compound & method & result \\
\hline
vertical MoTeSe/PtTeSe heterostructure of monolayers & r2SCAN+rVV10 & interlayer binding energy 16.36 meV Å⁻²; vertical distance between the layers 3.435 Å; dipole-induced potential step at the interface -0.091 eV \\
vertical WTeS/HfS2 heterostructure of monolayers & r2SCAN+rVV10 & interlayer binding energy 15.7 meV Å⁻²; vertical distance between the layers 3.34 Å; dipole-induced potential step at the interface -0.0185 eV \\
vertical GeH/MoSi2N4 heterostructure of monolayers & r2SCAN+rVV10 & interlayer binding energy 11.11 meV Å⁻²; vertical distance between the layers 2.602 Å; dipole-induced potential step at the interface 0.075 eV \\
vertical SnS2/TiNBr heterostructure of monolayers & r2SCAN+rVV10 & interlayer binding energy 11.35 meV Å⁻²; vertical distance between the layers 3.419 Å; dipole-induced potential step at the interface 0.022 eV \\
vertical PtTeSe/GaS heterostructure of monolayers & r2SCAN+rVV10 & interlayer binding energy 13.37 meV Å⁻²; vertical distance between the layers 3.451 Å; dipole-induced potential step at the interface 0.131 eV \\
vertical Bi2Te2S/MoSe2 heterostructure of monolayers & r2SCAN+rVV10 & interlayer binding energy 15.40 meV Å⁻²; vertical distance between the layers 3.621 Å \\
vertical MoS2/GaSe heterostructure of monolayers & r2SCAN+rVV10 & interlayer binding energy 14.73 meV Å⁻²; vertical distance between the layers 3.506 Å; dipole-induced potential step at the interface 0.074 eV \\
vertical GaGeTe/SbI3 heterostructure of monolayers & r2SCAN+rVV10 & interlayer binding energy 10.7 meV Å⁻²; vertical distance between the layers 3.84 Å; dipole-induced potential step at the interface -0.0104 eV \\